We ran r2SCAN meta-GGA on Mo5B2P (space group I4/mcm) and found that its bulk resistivity times mean free path along the axis where the product is largest is 9.84 ×10⁻¹⁶ Ω m².
We ran r2SCAN meta-GGA on Cu5Zn (space group P-62m) and found that its bulk resistivity times mean free path along the axis where the product is largest is 7.91 ×10⁻¹⁶ Ω m².
We ran r2SCAN meta-GGA on Sc₃RuSi₃ (space group Pnma) and found that its bulk resistivity times mean free path along the axis where the product is largest is 71.3 ×10⁻¹⁶ Ω m².
We ran r2SCAN meta-GGA on Mn₆Co₅Pt (space group Immm) and found that its bulk resistivity times mean free path along the axis where the product is largest is 10.8 ×10⁻¹⁶ Ω m² and its current spin polarization is 79 %.
We ran r2SCAN meta-GGA on Mg₃Cu₇Zn₂ (space group R3̄m) and found that its bulk resistivity times mean free path along the axis where the product is largest is 11.2 ×10⁻¹⁶ Ω m².
When Sc₅Ni₄Ga (space group P4/mmm) is calculated with r2SCAN meta-GGA, the bulk resistivity times mean free path along the axis where the product is largest is 12.9 ×10⁻¹⁶ Ω m².
When NbNi2P2 (space group P-3m1) is calculated with r2SCAN meta-GGA, the bulk resistivity times mean free path along the axis where the product is largest is 11.4 ×10⁻¹⁶ Ω m².
We ran r2SCAN meta-GGA on SrPdSn₃ (space group I4mm) and found that its bulk resistivity times mean free path along the axis where the product is largest is 24.4 ×10⁻¹⁶ Ω m².
When Zr3Pd7 (space group C2/m) is calculated with r2SCAN meta-GGA, the bulk resistivity times mean free path along the axis where the product is largest is 70.1 ×10⁻¹⁶ Ω m².
We ran r2SCAN meta-GGA on ScCo5P2 (space group Immm) and found that its bulk resistivity times mean free path along the axis where the product is largest is 24.7 ×10⁻¹⁶ Ω m².
We ran r2SCAN meta-GGA on CoNi₄Zn (space group P4/mmm) and found that its bulk resistivity times mean free path along the axis where the product is largest is 24.8 ×10⁻¹⁶ Ω m².
When WPdPt₆ (space group P4/mmm) is calculated with r2SCAN meta-GGA, the bulk resistivity times mean free path along the axis where the product is largest is 22.8 ×10⁻¹⁶ Ω m².
We ran r2SCAN meta-GGA on TiPt₈Zn₂ (space group C2/m) and found that its bulk resistivity times mean free path along the axis where the product is largest is 16.7 ×10⁻¹⁶ Ω m².
We ran r2SCAN meta-GGA on CaAu₄In₂Al (space group R3̄m) and found that its bulk resistivity times mean free path along the axis where the product is largest is 22.9 ×10⁻¹⁶ Ω m².
When BaSr₂Zn₃ (space group P4/mmm) is calculated with r2SCAN meta-GGA, the bulk resistivity times mean free path along the axis where the product is largest is 21.1 ×10⁻¹⁶ Ω m².
We ran r2SCAN meta-GGA on Sr₂AlGe₂ (space group C2/m) and found that its bulk resistivity times mean free path along the axis where the product is largest is 50.1 ×10⁻¹⁶ Ω m².
We ran r2SCAN meta-GGA on Cr12BP3 (space group P1) and found that its bulk resistivity times mean free path along the axis where the product is largest is 109 ×10⁻¹⁶ Ω m² and its current spin polarization is -33 %.
We ran r2SCAN meta-GGA on SrAu₃Al₂ (space group Pnma) and found that its bulk resistivity times mean free path along the axis where the product is largest is 26.3 ×10⁻¹⁶ Ω m².
We ran r2SCAN meta-GGA on TaNb3Ru2 (space group Cmmm) and found that its bulk resistivity times mean free path along the axis where the product is largest is 19.7 ×10⁻¹⁶ Ω m².
When MgCu₃Al₂ (space group P4/mmm) is calculated with r2SCAN meta-GGA, the bulk resistivity times mean free path along the axis where the product is largest is 12.5 ×10⁻¹⁶ Ω m².
When BaCuZnGe2 (space group I-4m2) is calculated with r2SCAN meta-GGA, the bulk resistivity times mean free path along the axis where the product is largest is 20.9 ×10⁻¹⁶ Ω m².
We ran r2SCAN meta-GGA on Zr4Co2Al5 (space group P2/m) and found that its bulk resistivity times mean free path along the axis where the product is largest is 42.6 ×10⁻¹⁶ Ω m².
When Pt₂InBi (space group P6̄m2) is calculated with r2SCAN meta-GGA, the bulk resistivity times mean free path along the axis where the product is largest is 20.5 ×10⁻¹⁶ Ω m².
We ran r2SCAN meta-GGA on Rh2AuAl3 (space group P4/mmm) and found that its bulk resistivity times mean free path along the axis where the product is largest is 14.3 ×10⁻¹⁶ Ω m².